First-principles data

potassium platinum germanide K₂Pt₃Ge₃ in Cmcm by r2SCAN meta-GGA -> net moment 0.00 μB/formula unit
In2AlAs3 in I-4m2 by HSEsol -> net moment 0.00 μB/formula unit
Zn₄SiN₄ in Pc by r2SCAN meta-GGA -> net moment 0.00 μB/formula unit
vanadium osmium antimonide V₁₄OsSb in Pm3̄m by r2SCAN meta-GGA -> net moment 0.00 μB/formula unit
Cu₆Sn₅ intermetallic in C2/c by r²SCAN+rVV10 -> net moment 0.00 μB/formula unit
daubréelite (FeCr₂S₄) by HSE06 hybrid DFT -> net moment 2.00 μB/formula unit
VPtSSe₃ in P3m1 by r²SCAN+D3(BJ) (remark: another spin order may be lower) -> net moment 1.24 μB/formula unit
Ti₃RuAg₄ intermetallic in P4/mmm by PBEsol+SOC (remark: another spin order may be lower) -> net moment 0.69 μB/formula unit
copper niobium fluoride CuNbF₆ in R3̄ by r²SCAN+D4 -> net moment 0.00 μB/formula unit
cesium potassium antimonide Cs₂KSb₃ in C2 by HSEsol -> net moment 0.00 μB/formula unit
Ca2BiO2(AsO4) in Cmc21 by r2SCAN meta-GGA -> net moment 0.00 μB/formula unit
B5C2 in C2 by r2SCAN meta-GGA -> net moment 0.00 μB/formula unit
Hg4TaCl6 in Ama2 by r²SCAN+rVV10 -> net moment 0.00 μB/formula unit
CaCuF4 in I4/mcm by r2SCAN meta-GGA -> net moment 0.00 μB/formula unit
neodymium cobalt germanide NdCo₂Ge₂ in I4/mmm by r2SCAN meta-GGA (remark: 4f moments left out) -> net moment 0.00 μB/formula unit
Y5GaAl2Si7 in I41 by r2SCAN meta-GGA -> net moment 0.00 μB/formula unit
W2O5 in P2/m by r²SCAN+U -> net moment 0.00 μB/formula unit
zinc chromium telluride ZnCr₂Te₄ in Fd3̄m by r²SCAN+rVV10 -> net moment 6.00 μB/formula unit
SiS₂ in P4₂/nmc by r2SCAN meta-GGA -> net moment 0.00 μB/formula unit
cesium cerium cobalt fluoride CsCeCo₂F₈ in R3̄ by r²SCAN+U -> net moment 0.00 μB/formula unit
RuCo₂Ga₄ intermetallic in I4/mmm by r2SCAN meta-GGA -> net moment 0.66 μB/formula unit
VCr₄ intermetallic in I4/mmm by DFT (PBE) -> net moment 0.00 μB/formula unit
LiVO(AsO₄) in P2₁/m by r²SCAN+U (remark: the magnetic order is undecided) -> net moment 1.00 μB/formula unit
Cu₅(NH₃)₄(CN)₆ in P2₁/c by r²SCAN+rVV10 -> net moment 0.00 μB/formula unit